crystal  symmetry  case  functional  remark  result
titanium aluminum nitride (Ti₃AlN₂)  P6₃/mmc  -  TM  -  density of states within about 0.4 eV of the Fermi level 0.460 states/eV per atom
rubidium cobalt fluoride (Rb₂CoF₄)  I4/mmm  AFM, alternating (001) planes  GGA-PBEsol  -  density of states within about 0.4 eV of the Fermi level 0.512 states/eV per atom; largest spin moment on one atom 2.615 μB; energy relative to the ferromagnetic start -0.88 meV per Co atom
magnesium hafnium carbide (MgHf₂C)  R3m  Si_C center, 1 of 7 replaced  HISS  -  density of states within about 0.4 eV of the Fermi level 0.437 states/eV per atom
titanium vanadium boride (Ti₃VB₄)  Cm  -  GGA-PBEsol  doubtful: it relaxed to a cell whose proportions differ from the given one's by over 8%  density of states within about 0.4 eV of the Fermi level 0.488 states/eV per atom; energy of mixing from VB and TiB in the Cmcm structure 7.134 meV/atom
SnIn₅Ag₃Au₃Pd₃  R3  -  HISS  -  density of states within about 0.4 eV of the Fermi level 0.306 states/eV per atom
ScCoAl5  P4/mmm  neutral Al-on-Sc antisite, 28-atom cell  DFT-LDA  -  density of states within about 0.4 eV of the Fermi level 0.396 states/eV per atom
hafnium aluminum phosphide (Hf₄AlP)  P4/mcc  -  r²SCAN  -  density of states within about 0.4 eV of the Fermi level 0.561 states/eV per atom
AsS  Cmc21  at 4.5 GPa  PBEsol+D3  -  density of states within about 0.4 eV of the Fermi level 0.359 states/eV per atom